Simulation summary

r²SCAN+rVV10 with HSE06 band edges run on stibnite Sb2S3 in Pnma, Cl on S's site, site 4c at 0.38 0.25 0.56 finished: (+/-) defect level above the top of the valence band = 1.41 eV, (+/-) defect level below the bottom of the conduction band = 0.42 eV
PBE0 run on AlN, substitutional O on the N site paired with substitutional Zr on the Al site (O_N–Zr_Al) finished: (2+/+) defect level above the top of the valence band = 3.99 eV, (+/0) defect level above the top of the valence band = 4.82 eV, (0/-) defect level above the top of the valence band = 5.08 eV, (-/2-) defect level above the top of the valence band = 5.72 eV
HSE06 hybrid DFT run on alpha-quartz SiO2 in P3221, Al on Si's site next to As on Si's site finished: (+/0) defect level above the top of the valence band = 0.43 eV, (+/0) defect level below the bottom of the conduction band = 7.35 eV, (0/2-) defect level above the top of the valence band = 5.52 eV, (0/2-) defect level below the bottom of the conduction band = 2.27 eV
r²SCAN with HSE06 band edges run on MoTeO6 in R-3, H interstitial defect (H_i) finished: (+/-) defect level above the top of the valence band = 2.73 eV, (+/-) defect level below the bottom of the conduction band = 0.14 eV
HSE06 hybrid DFT run on melilite-type Ba2MgGe2O7, substitutional F on the O site (F_O), atomic position 4e: 0.36, 0.86, 0.73 finished: (+/-) defect level above the top of the valence band = 3.99 eV, (+/-) defect level below the bottom of the conduction band = 1.53 eV
r²SCAN with HSE06 band edges run on Ag2Ta4O11 in R-3c, Ag antisite on the Ta site (Ag_Ta), crystallographic site 6b, atomic coordinates (0, 0, 0) finished: (3-/4-) defect level above the top of the valence band = 2.13 eV, (3-/4-) defect level below the bottom of the conduction band = 2.00 eV
HSE06 hybrid DFT run on Ag2Ga2Se3S in C2, Si on Ga's site finished: (+/0) defect level above the top of the valence band = 1.63 eV, (+/0) defect level below the bottom of the conduction band = 0.02 eV
r²SCAN+rVV10 with HSE06 band edges run on Ge2TeSe in R3m, N on Se's site finished: (0/-) defect level above the top of the valence band = 0.01 eV, (0/-) defect level below the bottom of the conduction band = 0.44 eV
HSE06 hybrid DFT run on cubic Sc2O3, substitutional F on the O site paired with a H interstitial defect (F_O–H_i) finished: (2+/0) defect level above the top of the valence band = 3.49 eV, (2+/0) defect level below the bottom of the conduction band = 2.20 eV, (0/-) defect level above the top of the valence band = 5.53 eV, (0/-) defect level below the bottom of the conduction band = 0.17 eV, (-/2-) defect level above the top of the valence band = 5.60 eV, (-/2-) defect level below the bottom of the conduction band = 0.10 eV
r²SCAN with HSE06 band edges run on CaSc2TiO6 in R3, substitutional Tm on the Ca site (Tm_Ca) (remark: further charges may be stable; 4f levels left out) finished: (+/0) defect level above the top of the valence band = 4.11 eV, (+/0) defect level below the bottom of the conduction band = 1.10 eV
DD-RSH-CAM run on ordered CuAlSe1.5S0.5 in C2, S monovacancy (V_S) finished: (2+/0) defect level above the top of the valence band = 0.84 eV, (2+/0) defect level below the bottom of the conduction band = 2.36 eV, (0/-) defect level above the top of the valence band = 2.22 eV, (0/-) defect level below the bottom of the conduction band = 0.99 eV, (-/2-) defect level above the top of the valence band = 2.80 eV, (-/2-) defect level below the bottom of the conduction band = 0.41 eV
r²SCAN with HSE06 band edges run on AgCuHgSiSe4 in I-4, substitutional Al on the Si site (Al_Si) finished: (0/-) defect level above the top of the valence band = 0.04 eV, (0/-) defect level below the bottom of the conduction band = 0.81 eV